Calculated properties

r²SCAN+U predicts that Na₄Y₃MoO₈ [No. 166] has an energy above the hull (EAH) of 26 meV/atom and a density of 4.57 g cm⁻³.
r2SCAN meta-GGA gives CoCr₂Se₄ [No. 12] a shear elastic modulus of 42 GPa and an E of 103 GPa.